Computed values

[PBEsol+DMFT] Ru6Sc2B in Fm-3m: Sommerfeld coefficient γ = 34.362 mJ/(mol K²)
[PBEsol+DMFT] MnFe in P-3m1: Sommerfeld coefficient γ = 8.132 mJ/(mol K²)
[PBEsol+DMFT] YTi2N3 in I4/mmm, on the lattice of YZr2N3: Sommerfeld coefficient γ = 7.938 mJ/(mol K²)
[PBEsol+DMFT] CrWNb4 in P4/mmm: Sommerfeld coefficient γ = 19.542 mJ/(mol K²)
[PBEsol+DMFT] VCo2Al in P4/mmm: Sommerfeld coefficient γ = 33.824 mJ/(mol K²)
[PBEsol+DMFT] 1T-titanium diselenide (TiSe2): Sommerfeld coefficient γ = 1.659 mJ/(mol K²)
[PBEsol+DMFT] Sc2Rh4GaAl in P4/mmm: Sommerfeld coefficient γ = 2.592 mJ/(mol K²)
[PBEsol+DMFT] Rh2Cr in I4/mmm: Sommerfeld coefficient γ = 9.117 mJ/(mol K²)